Computed values

tetragonal AgAl$_7$ (P4/mmm, #123), neutral silver on the aluminum site (site 3 of 4), 32 atoms/cell; DFT-HSE06; density of states within about 0.4 eV of the Fermi level 0.316 states/eV per atom
La2W4Pb3SiC2 (I4mm); HISS; density of states within about 0.4 eV of the Fermi level 0.331 states/eV per atom
MgIrSn (P4/nmm); DFT-HSE06; density of states within about 0.4 eV of the Fermi level 0.305 states/eV per atom; shear modulus (Hill average) 38.80 GPa; Young's modulus (Hill average) 102.8 GPa; elastic constant C11 192.0 GPa; elastic constant C12 56.44 GPa; elastic constant C13 54.10 GPa
trigonal NiSnSb$_2$ (P3m1, #156); rSCAN; density of states within about 0.4 eV of the Fermi level 0.568 states/eV per atom